First-principles data

According to PET-OMat-S (machine-learned potential), AgCd2AlSe4 [P1] has a unit cell volume (8 atoms) of 221.5 Å³.

According to MACE-MPA-0+D3(BJ) (machine-learned potential), AlInO₃ [R3m, No. 160] has a unit cell volume (hexagonal axes, Z = 3) of 187.1 Å³ and a volume per atom of 12.47 Å³.